DFT results

r2SCAN+DMFT at 600 K with a fixed double counting and no 4f levels on trivalent Ce run on CeRu4Sb12 (Im-3) finished: spectral weight on magnetic ions normalised to the total at the poorer edge of the DMFT energy gap, assigned 0 if there is no gap or a broad band sets it = 0.00 %
HSE06 hybrid DFT run on ordered CdTe0.75Se0.25 (P-43m, no. 215), Se antisite on the Cd site finished: ε(+/0) − Ev = 0.20 eV, Ec − ε(+/0) = 1.24 eV
r2SCAN with HSE06 band edges run on delafossite AgInO2 (R-3m), interstitial O (remark: further charges may be stable) finished: Franck–Condon relaxation energy on hole trapping by the 0 charge state = 0.26 eV, average phonon energy for hole capture in charge state 0 = 39 meV, HR factor S, lower limit (h⁺ capture, charge state 0) = 6.8
r2SCAN+rVV10 run on Ba3Bi3Ti (Cmce, no. 64) finished: calculated width of the forbidden gap in the insulating spin sub-band = 1.14 eV
SOGGA run on ordered Mg0.5Zn0.5BeS2 (P-42m, no. 111), +2% biaxial strain in the (001) plane, other dimensions held finished: lowest Γ-point phonon frequency excluding acoustic modes (imaginary reported as negative) = 110.8 cm⁻¹
HSE06 hybrid DFT run on Ir2RhPt (P4/mmm), neutral Pt-on-Ir antisite, 32-atom cell, from the pure elements (remark: doubtful: it includes the strain energy of another functional's geometry) finished: defect formation energy = -0.23 eV
r2SCAN+U run on alpha-Co2O7P2 (P2_1/c, no. 14) finished: elastic constant C11 = 247 GPa, elastic constant C12 = 113 GPa, elastic constant C13 = 84.1 GPa, elastic constant C22 = 206 GPa, elastic constant C23 = 86.9 GPa, elastic constant C33 = 180 GPa
r2SCAN+U run on CoInLa2O6 (P2_1/c, no. 14) finished: In 5s orbital occupancy per atom = 0.5, mean energy of the filled indium 5s states measured from the valence band edge = -5.48 eV, In 5p orbital occupancy per atom = 0.6, mean energy of the filled indium 5p states measured from the valence band edge = -3.41 eV, O 2p orbital occupancy per atom = 4.9, mean energy of the filled oxygen 2p states measured from the valence band edge = -2.12 eV
r2SCAN+rVV10 run on ordered MgI1.5Cl0.5 (C2/m, no. 12) finished: formation energy from the elements = -1.45 eV/atom
DFT-LDA run on ZrNbMoCu (F-43m) finished: volume per atom = 16.0 Å3/atom
HSE06+D3 run on C30H18 (P21/c), at 4 GPa finished: effective mass of electrons = 1.45 m0
rVV10 run on HfMo3SSe5Te2 (Pm, no. 6) finished: density of states within about 0.4 eV of the Fermi energy = 0.376 states/eV per atom, ΔE_mix vs. Pm Mo4SSe5Te2 and Pm Hf4SSe5Te2 = 42.04 meV/atom
r2SCAN+rVV10 run on As(0001)/ML GaSe contact finished: energy per unit area to separate the interface into unrelaxed slabs = 0.276 J m-2, monolayer–substrate separation = 3.164 Å, WF of the contact = 4.405 eV, vacuum level (VL) shift due to the added sheet = -0.180 eV
r2SCAN+U and HSE06 run on Sr2FeAl3O8 (P21) finished: elastic constant C46 = 1.0 GPa
HSE06 hybrid DFT run on BaMgO4Sr2 (Cmmm, no. 65) finished: calculated minimum direct band gap = 4.02 eV
r2SCAN+rVV10 run on P-3m1 Li2CeP2(0001)/F-43m InP(111)B interface finished: separation work = 1.21 J m-2, shortest nearest-neighbour distance across the interface = 2.40 Å, potential step due to the interface dipole = -1.95 eV
DD-RSH-CAM run on Al7BN8 (Cm, no. 8), C interstitial finished: ε(+/0) − Ev = 3.14 eV, Ec − ε(+/0) = 2.82 eV, ε(0/-) − Ev = 4.15 eV, Ec − ε(0/-) = 1.81 eV
r2SCAN meta-GGA run on W7Mo5 (C2/m) finished: Mo–Mo nearest-neighbor distance = 2.74 Å, closest W–Mo contact distance = 2.74 Å
r2SCAN meta-GGA run on GePtU (Imm2, no. 44) finished: CIE L* = 76, CIE a* = 0.00, b* value = 1, chroma (C*ab) = 1
HSE06 hybrid DFT run on BaSr4La (Amm2) finished: volume per atom = 54.1 Å3/atom
r2SCAN+U run on Zn2VO4 (Imma) finished: net spin moment = 0.00 μ_B/atom
r2SCAN meta-GGA run on HfO6SnSr2 (P2_1/c, no. 14), tin-119 Mössbauer spectra finished: Sn Mössbauer shift δ (w.r.t. CaSnO3 or SnO2) = 0.03 mm/s, quadrupole splitting ΔEQ of Sn = -0.06 mm/s, principal component of the electric field gradient at the tin site = 0.73 ×10²¹ V/m², η of the EFG at Sn = 0.37
r2SCAN+rVV10 run on Bi3MnRh (Cmmm, no. 65) finished: volume per atom = 25.0 Å3/atom
HSE12s run on AgCa2GaN(001) (P2_1/m, no. 11), 7.4 Å film finished: work function = 2.43 eV
phonons at Γ and the response to a field (r2SCAN+rVV10) run on Sb2Te3 (Pnma), temperature: 600, bands: hse06, carriers: electrons, doping: 19 finished: low-frequency dielectric constant used as input to AMSET = 64.1, effective polar-optical-phonon (POP) energy = 14 meV
r2SCAN+rVV10 run on Fm-3m YN(100) on P2/c ScTaO4(010) finished: separation work = 1.58 J m-2, shortest nearest-neighbour distance across the interface = 2.27 Å, potential step due to the interface dipole = -1.19 eV
r2SCAN+rVV10 run on a-Ge38Sb13Te30S19 (remark: a learned potential made the glass) finished: mass per unit volume = 5.057 g/cc, Young's modulus = 30.039 GPa, CN_avg = 2.937, mean bond distance = 2.613 Å, formation energy = -0.023 eV/atom
r2SCAN+rVV10 shifted to the HSE06 gap run on Ba2KLaS4 (P2/m, no. 10) finished: long-wavelength index of refraction = 2.16, ε∞ = 4.68, n at 589 nm = 2.29, static electronic birefringence = 0.080, birefringence at 589 nm = 0.107, absorption threshold for vertical transitions at α = 1 μm⁻¹ = 3.06 eV
r2SCAN meta-GGA run on Sr2Pd3CuGa4 (P-4m2) (remark: metallic, and in good metals electrons carry most of the heat) finished: ratio of bulk to shear moduli (K/G) = 4.30, longitudinal elastic wave velocity (vl) = 3.94 km s⁻¹, vt = 1.66 km s⁻¹, mean sound speed = 1.88 km s⁻¹, Debye temperature = 207 K, amorphous limit of the lattice thermal conductivity = 0.55 W/m-K
r2SCAN meta-GGA run on BaAgB9O15 (R3c), at 300 K finished: κ_lat = 1.8 W/m-K, κ_lat without phonon-isotope scattering = 1.8 W/m-K, phonon thermal conductivity for a grain size of 100 nm = 1.7 W/m-K, lattice heat diffusivity = 1.0 mm²/s, CV = 1.78 MJ/(m³ K)
r2SCAN meta-GGA run on W2FeIr9 (P4/mmm) finished: Fe-site μ_spin magnitude (incl. SOC) = 3.46 Bohr magnetons
r2SCAN meta-GGA run on ScPtB4 (Pbam) finished: principal component of the electric field gradient at the scandium site = 0.50 ×10²¹ V/m², η of the EFG at Sc = 0.72, Sc quadrupolar coupling magnitude = 2.63 MHz, highest-frequency Sc NQR line = 0.533 MHz